Simulation summary

Compound	Space group	Method	Result	measured
SOCl2	P2_1/c	r²SCAN+rVV10	elastic shear modulus 6.1 GPa; Young modulus 15.1 GPa; Poisson coefficient 0.24; ρ 2.16 g/cm³; B 9.5 GPa; universal elastic anisotropy index 0.69	-
cubic CaSiO3 perovskite	Pm-3m	r2SCAN	elastic shear modulus 171 GPa; Young modulus 416 GPa	-
GaAgP2Se6	P-31c	r²SCAN+rVV10	elastic shear modulus 16.7 GPa; Young modulus 42.4 GPa; Poisson coefficient 0.27; ρ 5.03 g/cm³; B 25.1 GPa; universal elastic anisotropy index 3.2	GaAgP2Se6 (β, trigonal): density 5.05 g/cm³ (calculated from lattice parameters, X-ray density)
PtNi4La	Cmmm	r2SCAN	elastic shear modulus 68.5 GPa; Young modulus 180 GPa; Poisson coefficient 0.31; ρ 10.6 g/cm³; B 157 GPa; universal elastic anisotropy index 0.15	-
Ga2Pd2MgBa	P-3m1	r2SCAN	elastic shear modulus 28.1 GPa; Young modulus 73.3 GPa; Poisson coefficient 0.31; ρ 6.50 g/cm³; B 61.8 GPa; universal elastic anisotropy index 1.3	-
MoNb2C3	P-3m1	r2SCAN	elastic shear modulus 199 GPa; Young modulus 496 GPa	-
NbTiMg2N4	P2/m	r2SCAN	elastic shear modulus 163 GPa; Young modulus 392 GPa; Poisson coefficient 0.20; ρ 5.04 g/cm³; B 220 GPa; universal elastic anisotropy index 0.20	-
Ni6CoMo	Amm2	r2SCAN	elastic shear modulus 97.1 GPa; Young modulus 255 GPa; Poisson coefficient 0.31; ρ 9.50 g/cm³; B 229 GPa; universal elastic anisotropy index 1.3	-
Au2BaO4	I4_1/a	r2SCAN	elastic shear modulus 34.0 GPa; Young modulus 91.9 GPa; Poisson coefficient 0.35; ρ 9.19 g/cm³; B 98.2 GPa; universal elastic anisotropy index 1.5	-
ZrAg2BaS4	I222	r²SCAN+rVV10	elastic shear modulus 13.7 GPa; Young modulus 37.0 GPa; Poisson coefficient 0.35; ρ 4.81 g/cm³; B 41.3 GPa; universal elastic anisotropy index 0.71	-
Sc2Pt2O7	Fd-3m	r2SCAN	elastic shear modulus 116 GPa; Young modulus 297 GPa; Poisson coefficient 0.28; ρ 8.20 g/cm³; B 226 GPa; universal elastic anisotropy index 0.02	-
Pt2ScSi2	C2/m	r2SCAN	elastic shear modulus 65.6 GPa; Young modulus 174 GPa; Poisson coefficient 0.33; ρ 9.89 g/cm³; B 168 GPa; universal elastic anisotropy index 0.55	-
CoMoB	Pnma	r2SCAN	elastic shear modulus 195 GPa; Young modulus 489 GPa; Poisson coefficient 0.25; ρ 9.11 g/cm³; B 329 GPa; universal elastic anisotropy index 0.20	-
Sc4C2F3	P-3m1	r²SCAN+rVV10	elastic shear modulus 45.3 GPa; Young modulus 113 GPa; Poisson coefficient 0.25; ρ 3.74 g/cm³; B 60.7 GPa; universal elastic anisotropy index 4.2	-
SnPt9Y2	P4/mmm	r2SCAN	elastic shear modulus 71.5 GPa; Young modulus 191 GPa; Poisson coefficient 0.34; ρ 16.8 g/cm³; B 197 GPa; universal elastic anisotropy index 0.34	-
Ni20V3P6	Fm-3m	r2SCAN	elastic shear modulus 72 GPa; Young modulus 193 GPa	-
ZrSiSe	P4/nmm	r2SCAN	elastic shear modulus 56.5 GPa; Young modulus 135 GPa; Poisson coefficient 0.19; ρ 5.80 g/cm³; B 46.0 GPa; universal elastic anisotropy index 6.7	density 5.98 g/cm³ (tetragonal, X-ray density), bulk modulus 80 GPa (tetragonal P4/nmm, 298 K, Birch-Murnaghan fit, B0' = 16, high-pressure synchrotron XRD)
Ti5P3	P63/mcm	r2SCAN	elastic shear modulus 62 GPa	-
As2Se3	C2/m	r²SCAN+D4	elastic shear modulus 15 GPa; Young modulus 36 GPa	As2Se3 (amorphous): shear modulus 7.1 GPa (ultrasonic sound velocity), Young's modulus 18.5 GPa
Al2TeSe2	I4_1md	r²SCAN+rVV10	elastic shear modulus 20.2 GPa; Young modulus 49.0 GPa; Poisson coefficient 0.21; ρ 4.00 g/cm³; B 28.1 GPa; universal elastic anisotropy index 0.29	-
CoCu2DyBa2O7	Ima2	r2SCAN	elastic shear modulus 53 GPa; Young modulus 136 GPa	-
Rh6MgGe3P	P-6m2	r2SCAN	elastic shear modulus 74.3 GPa; Young modulus 198 GPa; Poisson coefficient 0.33; ρ 9.15 g/cm³; B 199 GPa; universal elastic anisotropy index 0.29	-
IrRhMnHf	F-43m	r2SCAN	elastic shear modulus 74.0 GPa; Young modulus 198 GPa; Poisson coefficient 0.34; ρ 13.9 g/cm³; B 202 GPa; universal elastic anisotropy index 1.2	-
Lu2SrSe4	Pnma	r²SCAN+rVV10	elastic shear modulus 34 GPa; Young modulus 85 GPa	-